{"compound": "HfZr₃", "space_group": "P6₃/mmc, hexagonal", "method": "isotropic Eliashberg theory in r²SCAN", "superconducting temperature by isotropic Eliashberg theory [K]": 0.6}